Simulation summary

Compound  Symmetry  Method  Result
SiC7  No. 215  PET-MAD-S 1.6 (machine-learned potential)  conventional cell volume 54.97 Å³; number of formula units Z 1
Li2ZnSiTe4  No. 121  HSE06  conventional cell volume (Z = 2) 462.4 Å³
Al8SiCN4S2  Amm2  PBEsol  conventional cell volume 440.2 Å³; number of formula units Z 2
MoIrAl  Imma  r2SCAN+SOC  conventional cell volume 175.9 Å³; number of formula units Z 4
Rb2KMnH6  Fm-3m  r2SCAN  conventional cell volume 624.0 Å³; number of atoms in the cell 40
Cd5S2Se2Te  I-4m2  PBEsol  conventional cell volume 557.9 Å³; number of formula units Z 2
W2Co3Cu  No. 166  HSE12  conventional cell volume (hexagonal axes, Z = 3) 229.0 Å³; volume per atom 12.72 Å³
K5Li3O4  No. 215  LDA  conventional cell volume 196.3 Å³; number of formula units Z 1; volume per atom 16.36 Å³
LiAg4F5  No. 79  r2SCAN  conventional cell volume 255.4 Å³; number of atoms in the cell 20; volume per atom 12.77 Å³
ScSnIO6  P312  HSE06  conventional cell volume 128.8 Å³; number of atoms in the cell 9
ordered SrHf0.5Zr0.5O3  No. 87  MACE-MPA-0 (machine-learned potential)  conventional cell volume (20 atoms) 283.6 Å³; volume per atom 14.18 Å³
CoPd4Au  No. 47  r2SCAN  conventional cell volume 89.46 Å³; number of atoms in the cell 6; volume per atom 14.91 Å³
Au2In2C3  No. 160  PBEsol  conventional cell volume (hexagonal axes, Z = 3) 344.5 Å³
CsTlMnCl6  No. 216  r2SCAN+U  conventional cell volume 1088 Å³; number of atoms in the cell 36
KFeGeO4  No. 173  r2SCAN+U  conventional cell volume 229.6 Å³; number of atoms in the cell 14
Na2O  P42/mnm  r2SCAN+rVV10  conventional cell volume 97.06 Å³; number of atoms in the cell 6
Re3Os  Pm-3n  PET-OMat-S (machine-learned potential)  conventional cell volume (8 atoms) 120.9 Å³
Ca2Mg4PBi3  No. 156  PET-OMAD-S (machine-learned potential)  conventional cell volume (Z = 1) 272.1 Å³
CsAu4Sn3  No. 123  PBE  conventional cell volume (Z = 1) 222.0 Å³; volume per atom 27.75 Å³
CsRbBr2  No. 123  r2SCAN  conventional cell volume 151.1 Å³; number of formula units Z 1
Ir2Rh  Immm  SevenNet-l3i5 (machine-learned potential)  conventional cell volume 86.86 Å³; number of atoms in the cell 6; volume per atom 14.48 Å³
RhCuGa2  I-4m2  PBEsol  conventional cell volume 106.4 Å³; number of formula units Z 2
AgBi2Te4  No. 12  r2SCAN+rVV10  conventional cell volume (84 atoms) 2653 Å³
Li16BaLa7Al7SiO32  No. 82  HSE06  conventional cell volume (Z = 2) 1452 Å³
MoSSe  No. 187  vdW-DF-C09  conventional cell volume 112.7 Å³; number of formula units Z 2; volume per atom 18.79 Å³
Na2LiAg2F5  Imm2  vdW-DF  conventional cell volume 284.9 Å³; number of atoms in the cell 20
Na2Mo2O7 (sodium dimolybdate)  No. 2  SevenNet-0 (machine-learned potential)  conventional cell volume 332.1 Å³; number of atoms in the cell 22
tetragonal rutile vanadium dioxide  -  PBE  conventional cell volume 59.88 Å³; number of atoms in the cell 6; volume per atom 9.979 Å³
ordered BeCdSe1.5S0.5  No. 8  PET-MAD-S 1.6+D3(BJ) (machine-learned potential)  conventional cell volume (16 atoms) 336.7 Å³; volume per atom 21.04 Å³
HfZr3N  No. 221  rSCAN  conventional cell volume 93.81 Å³; number of formula units Z 1; volume per atom 18.76 Å³
Mg3Cu3Ga8  No. 71  r2SCAN  conventional cell volume 455.8 Å³; number of atoms in the cell 28; volume per atom 16.28 Å³
anti-NiAs-type rhodium monoboride  -  LDA  conventional cell volume 39.25 Å³; number of atoms in the cell 4